Calculated properties

GeO3Sr (R-3) was studied in DFT (r2SCAN), where its E_above_hull equals 167 meV atom⁻¹, its cohesive energy (E_coh) equals 5.19 eV per atom and its density ρ equals 5.42 g/cm3. In experiments on GeO3Sr (triclinic, P-1), the density is 4.47 g/cm³ (direct density measurement).